Simulation summary

HSE06 run on Ga1 Ni1 Pt1 Sc1 [P-6m2] finished: volume of the conventional unit cell = 126.5 Å³, number of atoms in the cell = 8, volume per atom = 15.81 Å³
r2SCAN run on In3NAs2 [P3m1] finished: volume of the conventional unit cell = 285.8 Å³, number of atoms in the cell = 12
r²SCAN+rVV10 run on Nb1 Te6 V2 [C2/m] finished: volume of the conventional unit cell = 482.4 Å³, number of atoms in the cell = 18
r2SCAN run on Fe3 In1 Si2 [P6/mmm] finished: volume of the conventional unit cell (6 atoms) = 86.76 Å³, volume per atom = 14.46 Å³
optB86b-vdW run on GaTeCl [Pnnm] finished: volume of the conventional unit cell (Z = 4) = 345.7 Å³
PBE run on Ga1 In1 O2 [Cmmm] finished: volume of the conventional unit cell = 306.5 Å³, number of atoms in the cell = 16
PET-OMAD-S (machine-learned potential) run on Nb3W4Mo [I4/mmm] finished: volume of the conventional unit cell (32 atoms) = 520.4 Å³
r2SCAN run on AlNbO3 [R-3] finished: volume of the conventional unit cell (hexagonal axes) = 1036 Å³, number of atoms in the cell = 90
PBEsol run on Li2KInF6 [Fm-3m] finished: volume of the conventional unit cell (Z = 4) = 721.0 Å³
r²SCAN+U run on Mg3 Mn1 O4 [Cmmm] finished: volume of the conventional unit cell = 156.0 Å³, number of formula units Z = 2, volume per atom = 9.750 Å³
HSE06 run on N4 Sn1 Sr4 [P-1] finished: volume of the conventional unit cell = 346.0 Å³, number of formula units Z = 2, volume per atom = 19.22 Å³
MACE-MPA-0 (machine-learned potential) run on MgHf2O5 [Cmcm] finished: volume of the conventional unit cell = 434.2 Å³, number of atoms in the cell = 32, volume per atom = 13.57 Å³
HSE06 run on Ag4 S3 Se1 Sn2 Te2 [P1] finished: volume of the conventional unit cell = 338.2 Å³, number of formula units Z = 1
PBE run on B1 Ta2 [P-3m1] finished: volume of the conventional unit cell = 43.92 Å³, number of atoms in the cell = 3
rVV10 run on Mo1 S4 Ta1 [Pmma] finished: volume of the conventional unit cell = 232.0 Å³, number of formula units Z = 2, volume per atom = 19.33 Å³
MACE-MPA-0 (machine-learned potential) run on Ir2 Mo1 [P6/mmm] finished: volume of the conventional unit cell (3 atoms) = 44.90 Å³
r2SCAN run on aktashite (Cu6Hg3As4S12) finished: volume of the conventional unit cell (hexagonal axes, Z = 3) = 1534 Å³
PBEsol run on Al2 Ga1 Sb3 [Imm2] finished: volume of the conventional unit cell (Z = 2) = 349.1 Å³
HSE06 run on Ag1 Al3 Ni1 Pt1 Zr3 [P-6] finished: volume of the conventional unit cell (Z = 1) = 156.5 Å³, volume per atom = 17.39 Å³
r2SCAN run on Al1 H4 K1 [Pnma] finished: volume of the conventional unit cell = 364.1 Å³, number of atoms in the cell = 24
LDA run on Se [Pbam] finished: volume of the conventional unit cell = 89.67 Å³, number of atoms in the cell = 4
r²SCAN50 run on Pb5 S2 Se3 [I4/mmm] finished: volume of the conventional unit cell = 558.7 Å³, number of formula units Z = 2
PBEsol run on 3R-AgRhO2 finished: volume of the conventional unit cell (hexagonal axes) = 150.0 Å³, number of atoms in the cell = 12
r²SCAN+rVV10 run on Ga1 Ni2 V1 [Fm-3m] finished: volume of the conventional unit cell = 187.5 Å³, number of formula units Z = 4